Q: What does PBEsol give for cubic RhIn2 (Fm-3m)?
A: The cell volume V is 248.8 Å³, the number of atoms in the cell is 12 and the volume per atom is 20.73 Å³.

Task: estimate the GFN1-xTB (tight binding) result for tetragonal W3S2 (I4/mmm).
Answer: cell volume (Z = 2) 164.8 Å³

Task: estimate the OFR2 result for hexagonal Ti2RuNiAl2 (P-6m2).
Answer: conventional cell volume 84.75 Å³ and number of formula units Z 1

Task: estimate the MACE-MPA-0 (machine-learned potential) result for trigonal MgZnCd4O6 (P3m1).
Answer: cell volume 184.7 Å³ and number of formula units Z 1

Task: estimate the LDA result for monoclinic Li2HgSnS3Te (Cm).
Answer: cell volume 378.3 Å³ and number of formula units Z 2

Q: What does r2SCAN give for tetragonal CaZn9Si2 (I41/amd)?
A: The unit cell volume is 762.2 Å³ and the number of formula units Z is 4.

Q: What does PBE give for FePd3B2 (Fmm2) (remark: not the ground state)?
A: The volume of the unit cell (Z = 4) is 273.5 Å³ and the volume per atom is 11.40 Å³.

Task: estimate the r2SCAN result for orthorhombic V5Ga (Cmmm).
Answer: volume of the conventional unit cell (12 atoms) 164.8 Å³

Q: What does PET-OMAD-S+D3(BJ) (machine-learned potential) give for triclinic In2Ga4NP4As (P1)?
A: The cell volume V is 237.6 Å³, the number of atoms in the cell is 12 and the volume per atom is 19.80 Å³.

Q: What does r2SCAN give for CdSnPAs (Cc)?
A: The cell volume is 430.2 Å³, the number of atoms in the cell is 16 and the volume per atom is 26.89 Å³.

Q: What does BEEF-vdW give for tetragonal ordered NbTiGe0.5Si0.5 (P4mm)?
A: The unit cell volume is 97.08 Å³ and the number of atoms in the cell is 6.

Q: What does PBEsol give for tetragonal LaSmN2 (P4/mmm)?
A: The volume of the unit cell is 67.43 Å³ and the number of atoms in the cell is 4.